DFT results

DFT (r2SCAN) gives orthorhombic Al2 Sn2 Sr3 (Immm) a daylight through a 10 nm film of 25 %, a width of hyperbolic range of 0.44 eV and a mean interband ε2 from 800 to 2500 nm of 7.5.

r²SCAN+rVV10 predicts that monoclinic K5 Pb2 S5 (C2/m) has a daylight through a 10 nm film of 78 %, a width of hyperbolic range of 0.29 eV and a mean interband ε2 from 800 to 2500 nm of 3.4.

r²SCAN+rVV10 gives hexagonal Mo3 Rb1 Te3 (P63/m) a daylight through a 10 nm film of 35 %, a width of hyperbolic range of 0.31 eV and a mean interband ε2 from 800 to 2500 nm of 1.6.